Simulation summary

formula  space group  functional  result
Mg4Zn2CoNiF16  P-1  DFT-r2SCAN  cell volume V (24 atoms) 266.0 Å³
AuAlTe2  I-42d  DFT-HSE06  unit cell volume 479.7 Å³; number of formula units Z 4
Ba2IrO3  Immm  r2SCAN-L  cell volume (Z = 2) 210.6 Å³; volume per atom 17.55 Å³
LaPtGe2Sn  I4mm  DFT-PBEsol  unit-cell volume (10 atoms) 216.7 Å³
LaGa3O6  Pbca  DFT-r2SCAN  volume of the conventional unit cell 978.4 Å³; number of atoms in the cell 80
Sr3As4  Fdd2  DFT-r2SCAN  cell volume 1614 Å³; number of formula units Z 8
MgVO2  C2/m  MACE-MPA-0+D3(BJ) (machine-learned potential)  unit-cell volume (8 atoms) 82.11 Å³
Co4Ni2Pt3  C2/m  EAM (force field)  unit cell volume 220.9 Å³; number of atoms in the cell 18
Ca2AlRuO6  C2/m  DFT-r2SCAN  unit-cell volume (20 atoms) 214.4 Å³; volume per atom 10.72 Å³
SrMn2Si2  P4mm  DFT-PBE  volume of the unit cell (Z = 1) 114.4 Å³; volume per atom 22.88 Å³
β-vanadium(V) oxide  -  r2SCAN+U  unit cell volume 163.0 Å³; number of atoms in the cell 14
Ti4Ir3  P63/m  PET-OMAD-S (machine-learned potential)  unit cell volume (14 atoms) 211.2 Å³; volume per atom 15.08 Å³
RbSr2BiO5  P2_1/c  r2SCAN+rVV10  conventional cell volume (Z = 4) 631.1 Å³; volume per atom 17.53 Å³
NaBaH3  R-3c  DFT-r2SCAN  volume of the conventional unit cell (hexagonal axes, 30 atoms) 474.9 Å³
LiMoOsGa  F-43m  DFT (LDA)  unit cell volume 212.3 Å³; number of atoms in the cell 16; volume per atom 13.27 Å³
ScInN2  P3m1  DFT-PBEsol  cell volume 59.03 Å³; number of atoms in the cell 4
BaRaTe6  P-4  PBEsol+SOC  cell volume V 269.9 Å³; number of atoms in the cell 8; volume per atom 33.74 Å³
NaAlSSe  R3m  DFT (LDA)  volume of the unit cell (hexagonal axes) 222.9 Å³; number of formula units Z 3
La2Co2Br  P-6m2  DFT-r2SCAN  volume of the unit cell (Z = 1) 124.7 Å³
Sr4Ca11ZnO16  I4/mmm  r2SCAN0  conventional cell volume 915.2 Å³; number of atoms in the cell 64
Hg3Se2Te  Cm  Stillinger-Weber (force field)  unit-cell volume 359.0 Å³; number of formula units Z 2
lead hafnate  Pbam  DFT-PBE  unit-cell volume 578.4 Å³; number of atoms in the cell 40; volume per atom 14.46 Å³
Sr3Zn3CdIn2Ga6  C2  DFT-r2SCAN  unit cell volume 661.9 Å³; number of formula units Z 2
cubic ScPb2TaO6  Fm-3m  DFT-PBEsol  volume of the conventional unit cell (Z = 4) 532.3 Å³
Li17Sr6Ni6  Fm-3m  DFT-r2SCAN  unit cell volume (116 atoms) 2433 Å³; volume per atom 20.97 Å³
LuZrTi2P2  I4mm  HSE12s  unit cell volume 204.4 Å³; number of formula units Z 2; volume per atom 17.04 Å³
PbP2S6  Fdd2  r2SCAN+rVV10  conventional cell volume 1778 Å³; number of atoms in the cell 72
CaAg2As2  I4/mmm  DFT-r2SCAN  volume of the unit cell 211.5 Å³; number of formula units Z 2
Hg4SSe3  Cm  MACE-MPA-0 (machine-learned potential)  unit cell volume 481.1 Å³; number of formula units Z 2; volume per atom 30.07 Å³
Ta3Mo2  I4/mmm  DFT-PBEsol  volume of the unit cell 165.6 Å³; number of atoms in the cell 10
CoNi8CuSn2  P3m1  DFT-PBEsol  unit-cell volume (Z = 1) 143.6 Å³
Li2MgSiS4  Pnma  DFT-HSE06  volume of the unit cell (32 atoms) 637.4 Å³